Task: estimate the r2SCAN result for Zr2Sb in I4/mmm.
Answer: C11 146 GPa, C12 104 GPa, C13 82.3 GPa, C33 195 GPa, C44 23.0 GPa and C66 84.1 GPa

Q: What does r2SCAN give for tetragonal Y2Au4InGa3 in P-4m2?
A: The C11 is 128 GPa, the C12 is 81.1 GPa, the C13 is 94.5 GPa, the C33 is 152 GPa, the C44 is 32.1 GPa and the C66 is 30.6 GPa.

Q: What does r2SCAN give for NaP4N7 in C2/c?
A: The C11 is 212 GPa, the C12 is 31.3 GPa, the C13 is 59.1 GPa, the C22 is 259 GPa, the C23 is 58.6 GPa and the C33 is 298 GPa.

Q: What does r2SCAN give for Zr2Pt2SnGe in Pm?
A: The C11 is 255 GPa, the C12 is 98.9 GPa, the C13 is 98.2 GPa, the C22 is 247 GPa, the C23 is 106 GPa and the C33 is 247 GPa.

Q: What does r2SCAN give for triclinic Sr7Ir4O19 in P-1?
A: The C11 is 199 GPa, the C12 is 71.0 GPa, the C13 is 78.3 GPa, the C22 is 166 GPa, the C23 is 64.6 GPa and the C33 is 190 GPa.

Task: estimate the r2SCAN result for Cs2PoF6 in P-3m1.
Answer: C11 39.2 GPa, C12 17.4 GPa, C13 16.9 GPa, C33 30.8 GPa, C44 14.2 GPa and C14 -1.7 GPa

Q: What does r2SCAN give for monoclinic Y2CF in P2/m?
A: The C11 is 165 GPa, the C12 is 53.5 GPa, the C13 is 52.7 GPa, the C22 is 185 GPa, the C23 is 55.1 GPa and the C33 is 188 GPa.

Task: estimate the r2SCAN result for orthorhombic Hf5Ge4 in Pnma.
Answer: C44 94.7 GPa, C55 77.2 GPa and C66 57.0 GPa